When Co3Ni5 in P2/m is calculated with HSE06 hybrid DFT (remark: doubtful: the cell isn't fully relaxed), the total spin moment per formula unit is 10.60 μB.
When Mg3HfTi2Ag6 in Cmmm is calculated with SCAN (remark: another spin order may be lower), the total spin moment per formula unit is 3.03 μB.
We ran r2SCAN meta-GGA on RhIrO4 in Cmmm and found that its total spin moment per formula unit is 0.00 μB.
When UNi2Si2 in I4/mmm is calculated with r2SCAN meta-GGA, the total spin moment per formula unit is 0.00 μB.
When zinc-blende ZnS in F-43m is calculated with r2SCANh, the total spin moment per formula unit is 0.00 μB.
We ran r2SCAN+rVV10 on lead bismuth oxyiodide in I4mm and found that its total spin moment per formula unit is 0.00 μB.
We ran LDA+U+SOC on anti-ThCr2Si2-type Gd2BiO2 (remark: other calculations of this phase find no net moment) and found that its total spin moment per formula unit is 13.92 μB.
When zinc-blende ZnSe in F-43m is calculated with HSE06 hybrid DFT, the total spin moment per formula unit is 0.00 μB.
We ran r2SCAN+rVV10 on thorium nitride chloride in P4/nmm and found that its total spin moment per formula unit is 0.00 μB.
We ran r2SCAN meta-GGA on ScIn3O6 in P1 and found that its total spin moment per formula unit is 0.00 μB.
We ran LDA (VWN) on Co9ZnGa2 in P4/mmm (remark: another spin order may be lower) and found that its total spin moment per formula unit is 12.31 μB.
We ran r2SCAN meta-GGA on BaGe5 in P6/mmm and found that its total spin moment per formula unit is 0.00 μB.